DFT results

## ZnBeS2 (Cm)
r2SCAN results
vibrational contribution to the entropy at 50 K: 5.6 J/(mol K)
vibrational contribution to the entropy at 100 K: 22.0 J/(mol K)
vibrational contribution to the entropy at 200 K: 58.0 J/(mol K)
vibrational contribution to the entropy at 298 K: 88.0 J/(mol K)
vibrational contribution to the entropy at 600 K: 150.4 J/(mol K)
vibrational contribution to the entropy at 1000 K: 199.6 J/(mol K)

## CsUSe2 (P63/mmc)
r²SCAN+rVV10 results
formation energy relative to the convex hull: 0.0 meV per atom
cohesive energy per atom: 4.67 eV per atom
D(E_F): 0.10 per eV per atom
bare electronic specific heat coefficient γ: 0.96 mJ/(mol K²)
ρ_calc: 6.54 g/cm³
DFT+SOC formation energy: -1.601 eV per atom

## Ni₂CuIn₂ (P3̄m1)
PBEsol+DMFT results
γ_el: 8.430 mJ/(mol K²)

## Ta4NbRu5 (P4/mmm)
r2SCAN results
formation energy relative to the convex hull: 60 meV per atom
cohesive energy per atom: 7.32 eV per atom
D(E_F): 0.75 per eV per atom
bare electronic specific heat coefficient γ: 17.7 mJ/(mol K²)
ρ_calc: 13.88 g/cm³
DFT+SOC formation energy: -0.354 eV per atom

## Co₂Pt₂Ni₃ (C2/m), +1.6% [010] uniaxial strain
PBEsol+DMFT results
γ_el: 108.15 mJ/(mol K²)

## amorphous Al69Hf31 oxynitride with 20% N
r²SCAN+rVV10 results
remark: a learned potential made the glass
vibrational contribution to the entropy at 300 K: 1.86 k_B per atom
E_ZPE: 83.3 meV per atom

## ZrNiIn₅ (P4/mmm)
r2SCAN results
formation energy relative to the convex hull: 52 meV per atom
cohesive energy per atom: 3.42 eV per atom
D(E_F): 0.44 per eV per atom
bare electronic specific heat coefficient γ: 7.28 mJ/(mol K²)
ρ_calc: 8.15 g/cm³

## InF₂ (C2/c)
r2SCAN results
heat capacity at constant volume (50 K): 23.4 J/(mol K)
heat capacity at constant volume (100 K): 42.3 J/(mol K)
heat capacity at constant volume (200 K): 60.0 J/(mol K)
heat capacity at constant volume (298 K): 66.9 J/(mol K)
heat capacity at constant volume (600 K): 72.6 J/(mol K)
heat capacity at constant volume (1000 K): 74.1 J/(mol K)

## W₅Ru₃ (Pm)
PBEsol+DMFT results
γ_el: 14.920 mJ/(mol K²)

## Al₄P₂AsSb (P4̄2m)
PBEsol results
minimum optical phonon frequency ω_min at the Γ point (imaginary modes negative): 81.73 cm^-1
mean coefficient of linear thermal expansion at T = 300 K: 3.129 10⁻⁶/K
overall Grueneisen parameter (T = 300 K): 0.438
heat capacity at constant pressure (300 K): 173.60 J/(mol K)
absolute entropy at 298.15 K: 209.84 J/(mol K)

## ZrSe (Pnma)
r2SCAN results
vibrational contribution to the entropy at 50 K: 4.4 J/(mol K)
vibrational contribution to the entropy at 100 K: 19.4 J/(mol K)
vibrational contribution to the entropy at 200 K: 46.2 J/(mol K)
vibrational contribution to the entropy at 298 K: 64.4 J/(mol K)
vibrational contribution to the entropy at 600 K: 98.2 J/(mol K)
vibrational contribution to the entropy at 1000 K: 123.4 J/(mol K)

## Ni₃Cu₄Zn (C2/m)
r2SCAN results
formation energy relative to the convex hull: 39 meV per atom
cohesive energy per atom: 3.90 eV per atom
D(E_F): 0.55 per eV per atom
bare electronic specific heat coefficient γ: 10.40 mJ/(mol K²)
ρ_calc: 9.20 g/cm³